## orthorhombic Sr₂CaZnSn₂ [Pmc2₁]
HSE results
net magnetic moment: 0.00 μB per formula unit

## Ni2Zn11 [I-43m]
r²SCAN results
net magnetic moment: 0.00 μB per formula unit

## rhombohedral RbYbS₂ [R-3m]
r²SCAN+rVV10 results
net magnetic moment: 0.00 μB per formula unit

## triclinic CoNi₂Pt₆ [P-1]
r²SCAN results
net magnetic moment: 6.13 μB per formula unit

## AlB2-type chromium diboride
OFR2 results
remark: other calculations of this phase find no net moment
net magnetic moment: 1.73 μB per formula unit

## MgScAlO4 [P2/m]
r²SCAN results
net magnetic moment: 0.00 μB per formula unit

## tetragonal CoCu₂SiSe₄ [I-42m]
HISS results
remark: not the ground state
net magnetic moment: 3.00 μB per formula unit

## tetragonal YAgSe₂ [P-42₁m]
r²SCAN+rVV10 results
net magnetic moment: 0.00 μB per formula unit

## Ba2TaF9 [P-62m]
r²SCAN results
net magnetic moment: 0.00 μB per formula unit

## rhombohedral Sr₃NiRhO₆ [R-3c]
r²SCAN+U results
net magnetic moment: 1.00 μB per formula unit

## monoclinic Ti₉N [C2/m]
r²SCAN results
net magnetic moment: 0.00 μB per formula unit

## hexagonal Y₅ScIn₃ [P-62m]
r²SCAN results
net magnetic moment: 2.69 μB per formula unit